Computed values

Within r²SCAN, Ca5Au2Ga (I4/mcm, no. 140) is found to have a principal component of the electric field gradient at the gallium site of 1.48 ×10²¹ V/m², an EFG asymmetry parameter η at the Ga site of 0.00, an absolute value of the nuclear quadrupole coupling constant of gallium of 6.10 MHz and a highest Ga NQR frequency of 3.05 MHz.
Within r²SCAN, Fe3Co2Al3 (R3m) is found to have a formation energy of -0.25 eV per atom.
HfRhIrSn (I-4m2) was studied in r²SCAN, where its σ_abs/V for a small spherical nanoparticle in water at λ = 400–700 nm equals 9.3 μm²/μm³ and its σ_abs/V for a small spherical nanoparticle in water at λ = 700–1350 nm equals 2.9 μm²/μm³.
Within HSEsol, Lu3NbO7 (Pnma, no. 62) (remark: doubtful) is found to have an average electron effective mass of 2.30 mₑ.